Computed values

1. InYSe3 in R3m, #160, two-dimensional structure, N = 2 layers: rVV10 energy of cleavage 0.55 J m⁻²
2. ordered In0.25Ga0.75Se in P2/m, #10, two-dimensional structure, N = 2 layers: PET-MAD-S 1.6+D3(BJ) (machine-learned potential) energy of cleavage 0.31 J m⁻²
3. Si2Te2I in P-1, sheet, 1 layer: HSE06+D3 energy of cleavage 0.13 J m⁻²
4. Bi2Sb3GaTe9 in Cm, #8, two-dimensional structure, N = 2 layers: r2SCAN+D3(BJ) energy of cleavage 0.33 J m⁻²
5. aluminum thiophosphate in C2/m, #12, two-dimensional structure, 1L: HSE06+D3 energy of cleavage 0.21 J m⁻²
6. 12H-cadmium iodide in P-3m1, #164, two-dimensional structure, N = 2 layers: PET-MAD-S 1.6+D3(BJ) (machine-learned potential) energy of cleavage 0.23 J m⁻²
7. Hf3S5Te in P31m, #157, two-dimensional structure, 1L: r2SCAN+D3(BJ) energy of cleavage 0.29 J m⁻²
8. ZrTeS4 in C2/m, sheet, 2 layers: rVV10 energy of cleavage 0.38 J m⁻²
9. niobium tetrafluoride in I4/mmm, #139, two-dimensional structure, N = 3 layers: optPBE-vdW energy of cleavage 0.46 J m⁻²
10. SnZrHfS6 in R3, #146, two-dimensional structure, N = 3 layers: SevenNet-l3i5+D3(BJ) (machine-learned potential) energy of cleavage 0.38 J m⁻²
11. alpha-triniobium octabromide, two-dimensional structure, 1L: rVV10 energy of cleavage 0.34 J m⁻²
12. Sn3Zr2S7Se3 in Cm, #8, two-dimensional structure, N = 2 layers: HSE06+D3 energy of cleavage 0.23 J m⁻²
13. SnMo2WS8 in Pm, #6, two-dimensional structure, 1L: r2SCAN+D3(BJ) energy of cleavage 0.39 J m⁻²
14. thallium oxychloride in Pmmn, #59, two-dimensional structure, N = 2 layers: r2SCAN+D3(BJ) energy of cleavage 0.22 J m⁻²
15. Ta2PtS6 in C2/m, #12, two-dimensional structure, N = 2 layers: rev-vdW-DF2 energy of cleavage 0.46 J m⁻²
16. zirconium monotelluride in P4/nmm, #129, two-dimensional structure, N = 2 layers: vdW-DF3-opt2 energy of cleavage 0.63 J m⁻²
17. copper(I) telluride in Cmcm, #63, two-dimensional structure, 1L: r2SCAN+D3(BJ) (remark: doubtful) energy of cleavage 0.70 J m⁻²
18. Cd2MgCl6 in C2/m, #12, two-dimensional structure, N = 3 layers: SevenNet-l3i5+D3(BJ) (machine-learned potential) energy of cleavage 0.20 J m⁻²
19. ordered ReS0.5SeTe0.5 in P-1, #2, two-dimensional structure, 1L: PET-OMat-S+D3(BJ) (machine-learned potential) energy of cleavage 0.50 J m⁻²
20. Hf2TiSe4Te2 in C2/m, sheet, 2 layers: rVV10 energy of cleavage 0.41 J m⁻²
21. GeS in P3m1, sheet, 5 layers: DFT-LDA energy of cleavage 0.36 J m⁻²
22. VZr2Hf2Se10 in C2/m, #12, two-dimensional structure, 1L: rVV10 energy of cleavage 0.42 J m⁻²
23. CuNiS4 in C2/c, #15, two-dimensional structure, N = 2 layers: rVV10 energy of cleavage 0.38 J m⁻²
24. MnGeCl4 in C2/m, #12, two-dimensional structure, 1L: rVV10 energy of cleavage 0.24 J m⁻²
25. As2OS2 in P1, #1, two-dimensional structure, N = 2 layers: rVV10 energy of cleavage 0.42 J m⁻²
26. 1T'-tungsten ditelluride in P21/m, #11, two-dimensional structure, N = 2 layers: rVV10 energy of cleavage 0.46 J m⁻²
27. W4NbS8Se2 in Cm, #8, two-dimensional structure, 1L: rVV10 energy of cleavage 0.48 J m⁻²
28. SnZrS2Te2 in Pm, #6, two-dimensional structure, 1L: r2SCAN+D3(BJ) energy of cleavage 0.31 J m⁻²
29. ScSb3Se4Te2 in Pm, sheet, 1 layer: HSE06+D3 energy of cleavage 0.27 J m⁻²
30. PtLi2Br6 in P-31m, #162, two-dimensional structure, 1L: r2SCAN+D3(BJ) energy of cleavage 0.19 J m⁻²
31. SnCu2Br6 in R-3, #148, two-dimensional structure, N = 3 layers: HSE06+D3 energy of cleavage 0.19 J m⁻²
32. Sn3MoHfSe10 in Cm, #8, two-dimensional structure, 1L: r2SCAN+rVV10 energy of cleavage 0.30 J m⁻²